Simulation summary

rhombohedral Sr2BN2Br (space group No. 166) by GGA-PBEsol → static ε_r 7.8
rhombohedral Ni2TaLiSb2 (space group No. 160) by GGA-PBEsol → V/N 17.0 Å³ per atom
double perovskite NbInBa2O6 by HSEsol → calculated band gap 5.08 eV
trigonal Cu2NaCsSe2 (space group No. 164) by r²SCAN → magnetic moment 0.00 μB per atom